## AlInCl₆ (C2, No. 5), nanosheet, 3L
MACE-MPA-0+D3(BJ) (machine-learned potential) results
cleavage energy: 0.2 J/m^2

## Sn₂CaO₃ (Pnma, No. 62), nanosheet, 1L nanosheet
SevenNet-0+D3(BJ) (machine-learned potential) results
cleavage energy: 0.3 J/m^2

## In₄S₃Se₃ (Pm, No. 6), nanosheet, 1L nanosheet
rVV10 results
cleavage energy: 0.4 J/m^2